Computed values

Q: What does HSE06 give for monoclinic PtLiCl4 [C2/c]?
A: The theoretical bandgap energy is 2.05 eV.

Q: What does PET-OMAD-S (machine-learned potential) give for BaAg2TlSe4 [I-42m]?
A: The volume per atom is 26.8 Å³/atom.

Q: What does r2SCAN on a learned potential's paths give for interstitial zinc diffusion in orthorhombic ZnSiN2 [Pna21] (ion charge: 2, path: the easiest that leads in all three directions)?
A: The energy barrier for 3D migration is 0.25 eV.

Task: estimate the r2SCAN result for tetragonal Zn2GeSe4 [I-42m] (evaluated at temperature T = 600 K).
Answer: cubic-to-harmonic force ratio in percent at classical thermal displacements 26, percentage share of four-phonon interactions in the scattering of heat-conducting phonons 17 and 100 × κC/(κP + κC) 4

Task: estimate the r2SCAN result for orthorhombic W2V3Nb [Cmmm].
Answer: plasma energy ħω_p 6.40 eV, root-mean-square Fermi velocity 4.42 ×10⁵ m/s, interconnect figure of merit ρλ 5.89 ×10⁻¹⁶ Ω m², ħω_p,min 6.00 eV, plasma frequency along the direction where it is highest 7.02 eV and product of bulk resistivity and mean free path (ρ0λ) along the optimal axis 5.10 ×10⁻¹⁶ Ω m²

Task: estimate the r2SCAN result for rhombohedral WTa12 [R-3m].
Answer: volume per atom 18.5 Å³/atom

Task: estimate the PET-OMat-S (machine-learned potential) result for cubic CoV [Pm-3m].
Answer: volume per atom 12.2 Å³/atom

Q: What does r2SCAN give for monoclinic In2Au2Ag3 [C2/m]?
A: The partial DOS of Ag 4d states at EF per eV and Ag atom is 0.044, the partial DOS of Au 5d states at EF per eV and Au atom is 0.073, the partial DOS of In 5s states at EF per eV and In atom is 0.12 and the partial DOS of In 5p states at EF per eV and In atom is 0.38.